Computed values

r²SCAN run on La2Pd3InSi4 (#115) finished: energy of formation = -0.8 eV per atom
PBEsol run on Ti2NbMo3N6 (#146) finished: energy of formation = -1.1 eV per atom
PBEsol run on InSn2Te4 (#122) finished: energy of formation = -0.2 eV per atom
r2SCAN+rVV10 run on Ca2RuGa (R3m) finished: energy of formation = -0.2 eV per atom